First-principles data

r2SCAN run on tetragonal La2Rh5SnB2 [P4/mbm] finished: DOS at the Fermi level = 0.31 per eV per atom